compound	space group	functional	result
alpha-cadmium sulfate	-	MACE-MPA-0 (machine-learned potential)	conventional cell volume (Z = 2) 154.1 Å³; volume per atom 12.84 Å³
HgNb₃	Pm-3n	r²SCAN	conventional cell volume (8 atoms) 147.2 Å³
chromium(III) telluride	R-3	MACE-MPA-0 (machine-learned potential)	conventional cell volume (hexagonal axes, 30 atoms) 772.5 Å³
arsenic triselenide	C2/m	PBE+D3(BJ)	conventional cell volume 457.8 Å³; number of formula units Z 4; volume per atom 22.89 Å³
Zr3Be5Zn	Cm	r²SCAN	conventional cell volume 256.1 Å³; number of formula units Z 2
B2 RuAl	Pm-3m	rev-vdW-DF2	conventional cell volume (2 atoms) 27.01 Å³
AgTi₃	P4/nmm	EAM (force field)	conventional cell volume (Z = 2) 142.5 Å³
IrGa₁₄Bi₈TlO₃₆	P2	r2SCANh	conventional cell volume 796.8 Å³; number of atoms in the cell 60